Simulation summary

When Ba2CaIrO6 (space group Fm-3m) is calculated with DFT-PBE, the cell volume is 608.0 Å³ and the number of formula units Z is 4.
When MgHg$_{3}$SeTe$_{3}$ (space group Cm) is calculated with MACE-MPA-0+D3(BJ) (machine-learned potential), the unit cell volume is 533.1 Å³ and the number of formula units Z is 2.
We ran hybrid DFT (HSE06) on AgCuGa4 (space group P4/mmm) and found that its volume of the unit cell is 107.9 Å³ and its number of formula units Z is 1.
When In$_{2}$AlGaTe$_{2}$Se$_{2}$ (space group P1) is calculated with hybrid DFT (HSE06), the unit cell volume (8 atoms) is 243.3 Å³.
We ran DFT-PBEsol on CaSrF2I2 (space group R-3m) and found that its volume of the conventional unit cell (hexagonal axes) is 501.5 Å³ and its number of formula units Z is 3.
We ran DFT (r2SCAN) on TaNi$_{3}$ (space group P4/mmm) and found that its unit cell volume is 144.4 Å³ and its number of formula units Z is 3.
We ran r2SCAN+D4 on PoAlGaSe$_{4}$ (space group I$\bar{4}$) and found that its cell volume V is 374.5 Å³ and its number of atoms in the cell is 14.
We ran DFT-PBE on In8AlGaP2As8 (space group Pm) and found that its conventional cell volume (20 atoms) is 556.4 Å³.
When ZrTiV$_{2}$O$_{8}$ (space group Imm2) is calculated with MACE-MPA-0 (machine-learned potential), the volume of the unit cell is 269.3 Å³, the number of formula units Z is 2 and the volume per atom is 11.22 Å³.
When Ni$_{4}$Ru$_{3}$Al (space group Pmmm) is calculated with DFT-PBEsol, the unit cell volume is 95.05 Å³ and the number of atoms in the cell is 8.
When Zr$_{4}$FeNiSb$_{2}$ (space group Pm) is calculated with N12, the cell volume is 152.5 Å³, the number of atoms in the cell is 8 and the volume per atom is 19.06 Å³.
When Ti2Nb3VN6 (space group Cm) is calculated with PET-OMat-S (machine-learned potential), the volume of the conventional unit cell is 246.3 Å³, the number of formula units Z is 2 and the volume per atom is 10.26 Å³.
When Cr (space group Im-3m) is calculated with DFT-PBE, the unit cell volume is 23.15 Å³ and the number of atoms in the cell is 2.
When cinnabar-type cadmium telluride is calculated with DFT-PBE, the volume of the unit cell is 193.6 Å³ and the number of atoms in the cell is 6.
We ran DFT-PBE on CdSnTe$_{2}$ (space group R$\bar{3}$m) and found that its conventional cell volume (hexagonal axes, 12 atoms) is 365.6 Å³.
When LaScO$_{3}$ (lanthanum scandate) (space group Imma) is calculated with DFT (r2SCAN), the unit-cell volume is 267.5 Å³ and the number of atoms in the cell is 20.
We ran rVV10 on C$_{6}$H$_{7}$FO$_{3}$ (space group P1) and found that its unit cell volume (17 atoms) is 137.0 Å³.
When KrF3 (space group P21/c) is calculated with r2SCAN+D3(BJ), the unit-cell volume is 259.7 Å³, the number of atoms in the cell is 16 and the volume per atom is 16.23 Å³.
We ran DFT-PBE on Cd$_{3}$ZnS$_{4}$ (space group P3m1) and found that its cell volume is 198.2 Å³ and its number of atoms in the cell is 8.
We ran r2SCAN+rVV10 on Rb$_{2}$USnSe$_{4}$ (space group P2/m) and found that its conventional cell volume (Z = 1) is 252.9 Å³.
We ran DFT (r2SCAN) on LaMoBO$_{6}$ (space group P2$_{1}$/c) and found that its volume of the unit cell is 925.9 Å³ and its number of atoms in the cell is 72.
We ran r2SCAN+U on Na2Sc2VO6 (space group C2/m) and found that its cell volume V is 269.1 Å³, its number of formula units Z is 2 and its volume per atom is 12.23 Å³.
We ran DFT (r2SCAN) on Li$_{4}$Cu$_{3}$Ni$_{3}$Te$_{2}$O$_{16}$ (space group C2) and found that its unit cell volume (112 atoms) is 1163 Å³ and its volume per atom is 10.38 Å³.
We ran PET-OMat-S (machine-learned potential) on Sb$_{2}$FeAlO$_{6}$ (space group C2/m) and found that its cell volume V is 241.4 Å³ and its number of formula units Z is 2.
We ran DFT (r2SCAN) on wurtzite beryllium selenide and found that its volume of the unit cell (Z = 2) is 68.88 Å³ and its volume per atom is 17.22 Å³.
We ran optB88-vdW on LiGaO$_{2}$ (lithium gallate) (space group Pna2$_{1}$) and found that its cell volume V is 175.5 Å³ and its number of formula units Z is 4.
We ran MACE-MPA-0 (machine-learned potential) on AlP (aluminum phosphide) (space group Pa$\bar{3}$) and found that its unit-cell volume (Z = 8) is 309.0 Å³ and its volume per atom is 19.31 Å³.
We ran DFT (LDA) on LaNiSb (space group P6$_{3}$/mmc) and found that its unit-cell volume is 134.7 Å³, its number of formula units Z is 2 and its volume per atom is 22.44 Å³.
When rhombohedral aluminum carbide is calculated with PBE0, the volume of the conventional unit cell (hexagonal axes, 21 atoms) is 239.6 Å³.
When AsSe2 (space group C2) is calculated with r2SCAN+rVV10, the unit cell volume is 320.8 Å³, the number of atoms in the cell is 12 and the volume per atom is 26.73 Å³.
When hexagonal FeTe (space group P63/mmc) is calculated with PBE+D2, the unit cell volume (Z = 2) is 73.13 Å³.
When Sc$_{3}$MnRh$_{4}$ (space group P4/mmm) is calculated with DFT (r2SCAN), the volume of the unit cell (Z = 1) is 127.3 Å³.